Simulation summary

Ag$_{6}$I$_{5}$Cl (P3m1) by r2SCAN+rVV10 -> cell volume per atom 31 Å3/atom